DFT results

crystal, symmetry, method, bandwidth of hyperbolic dispersion [eV], C*, CIE L*, CIELAB a*, "b* color value (+ yellow, − blue)", minimum plasma energy over polarizations [eV]
Lu₃Cu₄Si₄, Immm, DFT (r2SCAN), 0.00, 3, 75, 3, 1, 2.55
Hf2NbIn, P4/mmm, r2SCAN+rVV10, 0.00, 6, 73, 4, -4, 3.24